## EuLiLuSe3 in C2/m
r2SCAN meta-GGA results
volume: 24 Å3/atom

## AgSc2Au in Fm-3m
r2SCAN+SOC results
volume: 19 Å3/atom

## Al11As27Mg8Sn8 in I-4
r2SCAN+rVV10 results
volume: 25 Å3/atom

## HPtTh in P2_1/m
r2SCAN meta-GGA results
volume: 17 Å3/atom

## Mn4NiSi5 in P2_12_12_1
r2SCAN meta-GGA results
volume: 12 Å3/atom

## Al4As4CdS in R3m
SevenNet-l3i5 (machine-learned potential) results
volume: 24 Å3/atom

## ThV4O12 in Pbcn
r2SCAN meta-GGA results
volume: 18 Å3/atom

## BaSrCaWO6 in P222
r2SCAN meta-GGA results
volume: 14 Å3/atom

## Li2TlAsSe4 in I-42m
SevenNet-0 (machine-learned potential) results
remark: doubtful: it relaxed to a cell whose proportions differ from the given one's by over 8%
volume: 26 Å3/atom

## HfS6Se2Sn3 in P3m1, biaxially strained by +1.5% in the (10-10) plane
rev-vdW-DF2 results
volume: 24 Å3/atom

## CdO3Sn in Cmcm
SevenNet-0 (machine-learned potential) results
volume: 13 Å3/atom

## Nb5Se4 in I4/m, uniaxial [100] strain of +0.75%
DFT (PBEsol) results
volume: 18 Å3/atom